| Crystal | Symmetry | Theory | Conventional cell volume [Å³] | Number of atoms in the cell |
|---|---|---|---|---|
| Si2CGe | Cm, no. 8 | PET-OMAD-S (machine-learned potential) | 361.1 | 24 |